First-principles data

Dy₂SeS (space group No. 166), (101̄4) face
functional: PET-MAD, on structures that it relaxed and DFT didn't
remark: on (10−14), next to Dy and Se
MLIP activation barrier Ea for dissociation of adsorbed N₂ at MLIP-optimized geometries: 1.49 eV
co-adsorption energy of neighbouring N₂ fragments from a machine-learning interatomic potential at its own optimised geometries: -1.20 eV